DFT results

Crystal; Symmetry; Method; Bulk-to-shear modulus ratio; Longitudinal acoustic velocity [km/s]; Transverse acoustic velocity [km/s]; Mean sound speed [km/s]; T_Debye [K]; Amorphous limit of the lattice thermal conductivity [W/m-K]
RbLi7Si2O8; C2/m; DFT-r2SCAN; 1.66; 6.73; 3.89; 4.32; 585; 1.7